DFT results

According to DFT (r2SCAN), the titanium molybdenum arsenide TiMo3As4 (Pm, #6) has a resistivity–mean free path product along the worst axis of 27.6 ×10⁻¹⁶ Ω m².
According to DFT (r2SCAN), Ba2CaMg3 (P4/mmm) has a λ_dip (reflectance) of 630 nm and a dip reflectivity R_dip of 52 %.